Calculated properties

Q: What does GFN1-xTB (tight binding) give for rhombohedral Al₅As₂P₃ in R3m, No. 160?
A: The unit cell volume (hexagonal axes) is 644.7 Å³, the number of formula units Z is 3 and the volume per atom is 21.49 Å³.

Q: What does DFT (r2SCAN) give for tetragonal MnPd₂Zn in P4/mmm, No. 123?
A: The cell volume V (Z = 1) is 57.28 Å³.